According to DFT-r2SCAN, tetragonal YAgOTe (P4/nmm, tetragonal) has a u_rms of Te along c at 298 K of 0.090 Å and a u_rms,⊥c(Te, 298 K) of 0.103 Å.
According to DFT-r2SCAN, cubic W6Mn6C (Fd-3m, cubic) has a 5d-projected local density of states at the Fermi level per eV per tungsten atom of 0.58, a 3d-projected local density of states at the Fermi level per eV per manganese atom of 0.70 and a 2p-projected local density of states at the Fermi level per eV per carbon atom of 0.080.
At the r²SCAN, of the electrons alone, at long wavelengths level, hexagonal BaGeTeO6 (P-6c2, hexagonal) shows a n_max − n_min of 0.109 and an index of refraction (n) of 1.804.
According to DFT-r2SCAN, rhombohedral Eu6PoO12 (R-3, rhombohedral) has an energy above the convex hull of 0.0 meV per atom, a cohesive energy of the solid of 5.33 eV per atom, a mass density of 7.78 g/cm3 and an E_form (SOC) of -2.721 eV per atom.
According to r²SCAN+D3(BJ), a neutral In vacancy (site 2 of 7) in In7GaTe2Se6 (Pm) (32-atom cell) has an average outward relaxation of the first-neighbor shell around the defect of -0.364 Å and a maximum atomic displacement in the host lattice of 1.048 Å.
At the r²SCAN and r²SCAN+rVV10 level, monoclinic B2S2O9 (C2, monoclinic) (remark: signs depend on the cell's orientation) shows a lattice-mediated part of the Pockels coefficient r32 of 0.33 pm/V, a lattice-mediated part of the Pockels coefficient r61 of -0.07 pm/V, a lattice-mediated part of the Pockels coefficient r43 of 0.11 pm/V, a lattice-mediated part of the Pockels coefficient r12 of 0.02 pm/V, a lattice-mediated part of the Pockels coefficient r41 of -0.04 pm/V and a lattice-mediated part of the Pockels coefficient r22 of -0.26 pm/V.
At the DFT-PBEsol level, monoclinic RbTaSCl4 (C2, monoclinic) shows a low-frequency dielectric constant of 8.0.
According to DFT-r2SCAN, tetragonal BaCe2MnS5 (I4/mcm, tetragonal) has an effective mass of conduction electrons within the a–b plane of 0.90 m_0 and an electron effective mass along the c axis of 1.9 m_0.